DFT results

At the HSE06 level, O migration by the interstitial mechanism in SiC (P63mc) (4H, charge -2) shows a migration barrier (within the (0 0 1) plane) of 3.10 eV.